First-principles data

[r2SCAN meta-GGA] Ga5Ge2 (space group C2/m): volume of the conventional unit cell (56 atoms) = 1168 Å³